Simulation summary

According to BSE on r2SCAN, Be2TeS (space group I-42d) has a linear dichroism of the Be K edge of 1.48 Mb and a depth of the Be K edge's first peak under the conduction band by the Bethe-Salpeter equation of 0.0 eV.
According to r2SCAN, the (100) surface of BaCuSi (space group P4/nmm) (4.2 Å film) has a mean distance to the nearest neighbour of 2.590 Å, a distance between the film's outermost nuclei of 2.379 Å and a shortest distance between two atoms of 2.285 Å.